Simulation summary

Formula; Space group; Theory; Result
CuPt-ordered InGaP2; -; DFT (PBEsol); "cell volume (hexagonal axes) 272.4 Å³; number of formula units Z 3; volume per atom 22.70 Å³"
tetragonal Pb2ZrHfO6; No. 99; DFT (r2SCAN); "unit cell volume (10 atoms) 143.1 Å³; volume per atom 14.31 Å³"